{"compound": "Ru", "space_group": "Fmm2", "method": "GFN1-xTB (tight binding)", "volume of the conventional unit cell (12 atoms) [Å³]": 171.7, "volume per atom [Å³]": 14.31}